Calculated properties

| Crystal | Symmetry | Theory | V/N [Å3/atom] |
|---|---|---|---|
| Mg4SSe2Te | C2 | N12 | 26.3 |